HSE06 hybrid DFT gives a pair made of O on the C site and antisite Si on the C sublattice (OC–SiC) in 4H-silicon carbide a complex binding energy for EF at the VBM (positive = bound) of -0.19 eV, a complex binding energy for EF at midgap (positive = bound) of 0.11 eV, a complex binding energy for EF at the CBM (positive = bound) of 1.42 eV and a complex binding energy for neutral pair from neutral constituents (positive = bound) of 1.42 eV.

r2SCAN+rVV10 predicts that Ga2 Sb4 Sr3 (C2/c) (600 K) has a median free path of the heat carriers of 11 nm, a median group velocity of heat-carrying phonons of 1.8 km s⁻¹ and a median lifetime of the phonons responsible for heat conduction of 5.8 ps.

r2SCAN meta-GGA predicts that Cu1 Dy2 Ge4 O12 (P-1) has an electron effective mass along an axis tilted 12 degrees from [1−10] of 4.1 m₀, an electron effective mass me* at 5° from the (001) normal of 10 m₀ and an electron effective mass along an axis tilted 11 degrees from [110] of 32 m₀.

r2SCAN meta-GGA gives La4 Mg1 (R-3m) an optical dielectric constant (real part, 633 nm) of -17 and an imaginary part of the relative permittivity at 633 nm of 23.

r2SCAN meta-GGA predicts that Sc6Ir7Al16 (Fm-3m) has a calculated density of 7.29 g/cm3.

r2SCAN meta-GGA gives C7 Cr2 Y5 (Cmmm) a computed E_gap of 0.00 eV.

r2SCAN meta-GGA gives Cd1 Cs1 F6 Rh1 (Imma) a Vzz(Rh) of 7.03 ×10²¹ V/m² and a η of the EFG at Rh of 0.16.

r2SCAN+rVV10 gives the (010) facet of Fe1 Se5 V2 (Cmcm) an E_surf of 0.17 J/m^2.

the Bethe-Salpeter equation (on r2SCAN's bands) gives Hf1 O12 Sr4 Ti3 (Cmmm) a BSE binding energy of the lowest singlet exciton of 0.363 eV and an exciton singlet–triplet splitting of 2.4 meV.

r2SCAN+rVV10 gives Ag2MgSiTe4 (I-4) a cell volume per atom of 30.7 Å3/atom.

HSE06 hybrid DFT gives InUF6 (Fm-3m) a maximum absolute site-projected moment within U spheres of 0.87 Bohr magnetons.

r2SCAN + spin-orbit coupling predicts that holes in MgCdSe2 (R3m) has a Seebeck coefficient α for a doping density of 1e+18/cm³ at 600 K of 615 uV/K, a Seebeck coefficient α for a doping density of 1e+19/cm³ at 600 K of 418 uV/K, a Seebeck coefficient α for a doping density of 1e+20/cm³ at 600 K of 236 uV/K and a Seebeck coefficient α for a doping density of 1e+21/cm³ at 600 K of 96 uV/K.